Computed values

LuCuSn in P63/mmc
functional: DFT-r2SCAN
hyperbolic window width: 0.23 eV
average interband contribution to Im(ε) in the 800–2500 nm range: 31

Pd3 Sc5 in P63/mcm
functional: DFT-r2SCAN
hyperbolic window width: 0.00 eV
average interband contribution to Im(ε) in the 800–2500 nm range: 45

N1 Rh1 Zr3 in Cmcm
functional: DFT-r2SCAN
hyperbolic window width: 0.00 eV
average interband contribution to Im(ε) in the 800–2500 nm range: 37

YZn3Ga2 in Immm
functional: DFT-r2SCAN
hyperbolic window width: 0.00 eV
average interband contribution to Im(ε) in the 800–2500 nm range: 38

Ag4 Ga1 La2 Zn3 in P-4m2
functional: DFT-r2SCAN
hyperbolic window width: 0.00 eV
average interband contribution to Im(ε) in the 800–2500 nm range: 50

PdPt2Sn4 in R-3m
functional: DFT-r2SCAN
hyperbolic window width: 0.00 eV
average interband contribution to Im(ε) in the 800–2500 nm range: 32

La2Rh3Cu7 in P2/m
functional: DFT-r2SCAN
hyperbolic window width: 0.00 eV
average interband contribution to Im(ε) in the 800–2500 nm range: 38

Ca8 Cu1 Mg2 in C2/m
functional: DFT-r2SCAN
hyperbolic window width: 0.00 eV
average interband contribution to Im(ε) in the 800–2500 nm range: 26

Bi3 In2 Mg2 in P-1
functional: r2SCAN+rVV10
hyperbolic window width: 0.08 eV
average interband contribution to Im(ε) in the 800–2500 nm range: 42

Au1 In2 in C2/m
functional: DFT-r2SCAN
hyperbolic window width: 0.00 eV
average interband contribution to Im(ε) in the 800–2500 nm range: 43

Cu1 Pt2 Sn4 in R-3m
functional: DFT-r2SCAN
hyperbolic window width: 0.00 eV
average interband contribution to Im(ε) in the 800–2500 nm range: 44

Al1 Rh9 V2 in P4/mmm
functional: DFT-r2SCAN
hyperbolic window width: 0.00 eV
average interband contribution to Im(ε) in the 800–2500 nm range: 69